Calculated properties

formula & symmetry & functional & ΔE$_{f}$ [eV/atom] \\
\hline
double perovskite AgBr$_{6}$Cs$_{2}$Tl & - & r²SCANh & -1.2 \\
Cu$_{2}$GeP$_{4}$Sn & I$\bar{4}$ & SOGGA11 & 0.0 \\